First-principles data

Q: What does DFT (LDA) give for As substituting for Sb (4-fold site) in Sr2PdCu4Sb3 (C222) (1 in 9)?
A: The average DOS within approximately ±0.4 eV of the Fermi level is 0.292 states/eV per atom.

Task: estimate the r2SCAN with HSE06 band edges result for La on Sr's site in Ruddlesden–Popper Sr3Ti2O7 (I4/mmm) (site 4e at 0 0 0.18, in the growth that favours it most) (remark: Its formation energy is below zero at every Fermi level, so either the crystal takes up this defect in bulk, or a competing phase that would limit it isn't listed).
Answer: defect formation energy of the +1 charge state for EF at the valence band edge -3.65 eV and defect formation energy of the 0 charge state for EF at the valence band edge -0.21 eV

Task: estimate the r2SCAN with HSE06 band edges result for a vacancy on the Al sublattice in Al2Se3 (Cc) (at (0.16, 0.4, 0.49) on Wyckoff site 4a, growth optimized to form this defect) (remark: further charges may be stable).
Answer: defect formation energy of the -3 charge state for EF at the valence band edge 4.80 eV

Task: estimate the TM result for AlGa2NP2 (P3m1) (ε_biax = +1% in the (0001) plane) (remark: doubtful: the cell isn't fully relaxed).
Answer: strain energy per atom 4.144 meV atom⁻¹ and average in-plane stress (tensile positive) 2.326 GPa

Task: estimate the DFT (r2SCAN) result for tin-119 Mössbauer spectra of A15 Nb3Sn (Pm-3n).
Answer: Sn Mössbauer shift δ (w.r.t. CaSnO3 or SnO2) 1.39 mm/s and Sn quadrupole splitting 0.00 mm/s

Q: What does r2SCAN+U give for MgMoF6 (R-3)?
A: The density of states effective mass for electrons is 13 m0, the effective density of states in the conduction band at 300 K is 1.2e+21 cm^-3, the gap to the next-higher conduction band in the same spin channel is 3.17 eV, the energy of the opposite-spin conduction band minimum above the CBM is 1.16 eV, the hole mass is 19 m0 and the hole DOS mass mdh is 21 m0.

Q: What does DFT (r2SCAN) give for Rh3Ti5 (P4/mmm)?
A: The N(EF) is 0.68 per eV per atom.

Task: estimate the DFT (r2SCAN) result for Co4CuTi3 (R-3m).
Answer: ρ 7.35 g/cm^3, energy above the lowest-energy combination of other phases 29 meV atom⁻¹, atomization energy per atom 4.88 eV atom⁻¹ and Fermi-level density of states 0.43 per eV per atom

Task: estimate the DFT (r2SCAN) result for the (10-10) surface of SiO2 (P6322) (ending in half a plane of O over Si2O).
Answer: surface energy 0.60 J/m²
In experiments on SiO2 (quartz, P3121), the surface energy is 1.03 J/m² (single crystal, (10-10) face, fracture surface energy).

Q: What does r2SCAN with HSE06 band edges give for substitutional F on the O site in Li4O5Se (C2/c) (on the 8f position with (x, y, z) = (0.18, 0.33, 0.66))?
A: The zero-phonon line energy E_ZPL for capture of a hole by the defect with charge 0 is 2.98 eV, the Franck-Condon shift dFC for capture of a hole by a center of charge 0 is 1.82 eV, the mean phonon energy ħω for hole capture at q = 0 is 65 meV, the S (Huang–Rhys, lower bound) for h⁺ capture at q = 0 is 28.2, the classical barrier for nonradiative hole capture in charge state 0 is 0.18 eV and the emission maximum assuming radiative hole capture by a center of charge 0 is 1.15 eV.

Task: estimate the hybrid DFT (HSE06) result for Sc2Se2Te (Immm).
Answer: calculated electronic band gap 1.45 eV

Q: What does r2SCAN+rVV10 give for Br7InNa2Pb2 (Imm2)?
A: The ΔEf is -1.18 eV atom⁻¹.

Q: What does hybrid DFT (HSE06) give for substitutional Sn on the Ca site in Al2CaO4 (P2_1/m) (1 of 4 replaced)?
A: The calculated maximum gap around the Fermi energy is 4.311 eV and the calculated gap between the highest occupied and lowest unoccupied levels is 4.311 eV.

Q: What does r2SCAN+rVV10 give for Cl4CsTl (P2_1/c)?
A: The energy above the ground-state hull is 46 meV atom⁻¹, the atomization energy per atom is 2.84 eV atom⁻¹, the ρ is 3.91 g/cm^3 and the DFT+SOC formation energy is -1.435 eV atom⁻¹.

Task: estimate the DFT (r2SCAN) result for AuCu2Pt (P4/mmm).
Answer: density of states at the Fermi level with spin-orbit coupling 0.34 per eV per atom

Task: estimate the hybrid DFT (HSE06) result for CsUBr6 (R-3m).
Answer: largest magnitude of the magnetisation integrated over one U-centred atomic sphere 1.16 μ_B

Task: estimate the r2SCAN+rVV10 result for calomel (ClHg).
Answer: Hg–Cl nearest-neighbor distance 2.45 Å

Q: What does r2SCAN with the coupling to phonons give for Ba7Cu5 (C2/m)?
A: The Sommerfeld constant from r2SCAN with any spin-orbit coupling correction included is 32.28 mJ/(mol K²).

Q: What does DFT (r2SCAN) give for La3RhPt8 (R-3m)?
A: The principal EFG component Vzz at the Rh site is -8.17 ×10²¹ V/m² and the η of the EFG at Rh is 0.00.

Task: estimate the DFT (r2SCAN) result for CaCu9Y2 (R-3m).
Answer: mean ε2 over 800–2500 nm (interband only, no Drude term) 52

Q: What does DFT (r2SCAN) give for tin-119 Mössbauer spectra of Ca2Ga3Ir4Sn (P-4m2)?
A: The Sn Mössbauer shift δ (w.r.t. CaSnO3 or SnO2) is 1.60 mm/s, the Sn quadrupole splitting is 0.32 mm/s, the principal EFG component Vzz at the Sn site is -3.84 ×10²¹ V/m² and the η of the EFG at Sn is 0.00.

Task: estimate the r2SCAN+rVV10 result for the 1T'-MoTe2(001)/K2Se3(100) interface (remark: this method failed a lab check: work of separation).
Answer: separation work 0.22 J/m²

Task: estimate the DFT (r2SCAN) result for Sr2PtAuN (P4/mmm).
Answer: Sr 4d partial density of states at the Fermi level per eV per Sr atom 0.37, Pt 5d partial density of states at the Fermi level per eV per Pt atom 0.33, Au 5d partial density of states at the Fermi level per eV per Au atom 0.023 and N 2p partial density of states at the Fermi level per eV per N atom 0.29

Q: What does DFT (PBEsol) give for TaNb2W3Al2 (C2) (on the lattice of TaMo2W3Al2)?
A: The average DOS within approximately ±0.2 eV of the Fermi level is 0.910 states/eV per atom.